Compound; Space group; System; Method; Result
HfRh2Pt; P4/mmm; -; LDA; atomic volume 14.7 A^3/atom
CuNi2Rh; P4/mmm; -; r²SCAN + SOC; "orbital moment of Ni for c-axis magnetisation 0.049 μB; orbital moment of Ni for a-axis magnetisation 0.045 μB"
Y4SiAsS2; P2/m; -; r2SCAN; "small-sphere absorption in water over the 400–700 nm range 15 μm²/μm³; small-sphere absorption in water over the 700–1350 nm range 12 μm²/μm³"
Ca2PtNi3; R-3m; Ba substituting for Ca, 1 in 8; PBEsol; ΔE_sub 1.04 eV
HgIO2Sb; P21/m; -; vdW-DF2; atomic volume 26.5 A^3/atom
K2CdGeTe4; I-42m; -; r²SCAN+rVV10; "mean K Bader volume 21.4 Å3; mean Cd Bader volume 22.8 Å3; mean Ge Bader volume 19.6 Å3; mean Te Bader volume 44.1 Å3"
CuLa2Si; Pmmm; -; HSE06; "DOS near EF (about ±0.2 eV) 0.502 states/eV per atom; GH 23.32 GPa; Young's modulus (Voigt–Reuss–Hill average) 61.37 GPa; Poisson's ratio (Hill) 0.316; polycrystalline longitudinal sound velocity 3.773 km/s; speed of sound (shear waves, polycrystal) 1.957 km/s"
HfMgSc6; P4/mmm; -; r2SCAN; "modulus of rigidity 31.6 GPa; E-modulus 80.1 GPa; Poisson ratio 0.27; density ρ 4.05 g/cm^3; bulk modulus −V(∂P/∂V) 57.2 GPa; AU 1.6"
NbOsSi; Pnma; -; r2SCAN; E_form -0.63 eV/atom
AgMoO6Sb; P-31c; -; HSE06; calculated bandgap energy 1.35 eV
Br3Lu2N; C2/m; -; r²SCAN+rVV10; "in-plane electron mass 1.2 m_0; electron density-of-states effective mass 1.4 m_0; effective density of states in the conduction band at 300 K 4.3e+19 per cm³; splitting between the lowest and second-lowest conduction bands 1.31 eV; hole mass 3.1 m_0; in-plane hole effective mass m*h,∥ 2.1 m_0"
Ga6ScTi5; C2/m; -; r2SCAN; "4p orbital population per Ga atom (occupied states) 2.4; normalized first moment of the occupied Ga 4p projected density of states about EF -3.18 eV"